First-principles data

At the r2SCAN+rVV10 level, monoclinic C6H16Cl4CoN2 (#15) shows an energy above the ground-state hull of 73 meV/atom, an atomisation energy per atom of 3.99 eV/atom and a ρ of 1.74 g/cm³.